Calculated properties

r2SCAN meta-GGA run on MgHfB4 [P6/mmm] finished: resistivity at 300 K of a square wire 8 nm wide in r2SCAN = 22.0 μΩ cm
r2SCAN meta-GGA run on LiHf₂Al₅ intermetallic [#55] finished: resistivity at 300 K of a square wire 8 nm wide in r2SCAN = 24.5 μΩ cm